{"compound": "O2Bi2F7", "space_group": "C2/m", "method": "r2SCAN+rVV10", "bismuth 6s occupation number per atom": 1.7, "Bi 6s-band center vs. E_F (occupied states) [eV]": -7.58, "bismuth 6p occupation number per atom": 0.9, "Bi 6p-band center vs. E_F (occupied states) [eV]": -4.59, "oxygen 2p occupation number per atom": 3.6, "O 2p-band center vs. E_F (occupied states) [eV]": -5.17}
{"compound": "Sr2PdRhO6", "space_group": "C2/m", "method": "DFT-r2SCAN", "palladium 4d occupation number per atom": 8.0, "band center ε_4d − E_VBM of occupied Pd states [eV]": -4.01, "rhodium 4d occupation number per atom": 6.9, "band center ε_4d − E_VBM of occupied Rh states [eV]": -3.74, "oxygen 2p occupation number per atom": 5.0, "band center ε_2p − E_VBM of occupied O states [eV]": -3.09}
{"compound": "Ga3ZnIr4Ca2", "space_group": "P-4m2", "method": "DFT-r2SCAN", "iridium 5d occupation number per atom": 8.3, "Ir 5d-band center vs. E_F (occupied states) [eV]": -2.18, "zinc 3d occupation number per atom": 10, "Zn 3d-band center vs. E_F (occupied states) [eV]": -6.97, "gallium 4s occupation number per atom": 1.3, "Ga 4s-band center vs. E_F (occupied states) [eV]": -6.93}
{"compound": "PdCu2F8", "space_group": "P2_1/c", "method": "r2SCAN+U", "copper 3d occupation number per atom": 9.1, "band center ε_3d − E_VBM of occupied Cu states [eV]": -2.75, "palladium 4d occupation number per atom": 7.5, "band center ε_4d − E_VBM of occupied Pd states [eV]": -3.62, "fluorine 2p occupation number per atom": 5.6, "band center ε_2p − E_VBM of occupied F states [eV]": -3.01}
{"compound": "ThB2O5", "space_group": "C2/c", "method": "DFT-r2SCAN", "oxygen 2p occupation number per atom": 4.8, "band center ε_2p − E_VBM of occupied O states [eV]": -2.61}
{"compound": "FeNaGe2O6", "space_group": "C2/c", "method": "r2SCAN+U", "iron 3d occupation number per atom": 5.6, "band center ε_3d − E_VBM of occupied Fe states [eV]": -5.39, "germanium 4s occupation number per atom": 0.5, "band center ε_4s − E_VBM of occupied Ge states [eV]": -7.39, "germanium 4p occupation number per atom": 1.0, "band center ε_4p − E_VBM of occupied Ge states [eV]": -4.21}
{"compound": "GaTi2ScC", "space_group": "P4/mmm", "method": "DFT-r2SCAN", "scandium 3d occupation number per atom": 1.9, "Sc 3d-band center vs. E_F (occupied states) [eV]": -2.45, "titanium 3d occupation number per atom": 2.8, "Ti 3d-band center vs. E_F (occupied states) [eV]": -2.08, "gallium 4s occupation number per atom": 1.2, "Ga 4s-band center vs. E_F (occupied states) [eV]": -6.80}
{"compound": "CeSrNaBr6", "space_group": "P-31c", "method": "r2SCAN+U", "cerium 5d occupation number per atom": 1.6, "cerium 4f occupation number per atom": 1.2, "band center ε_4f − E_VBM of occupied Ce states [eV]": -0.12, "bromine 4p occupation number per atom": 5.6, "band center ε_4p − E_VBM of occupied Br states [eV]": -2.23}